First-principles data

orthorhombic MnLaRbS3 (Cmcm, orthorhombic)
functional: r²SCAN+rVV10
calculated band gap: 2.0 eV

PtGeF6 (C2/m)
functional: HSE06
calculated band gap: 3.6 eV